First-principles data

compound, space group, theory, average electron effective mass [m_0]
CdH₂SeBr₂, "Cmc2₁, No. 36", r2SCAN+rVV10, 0.35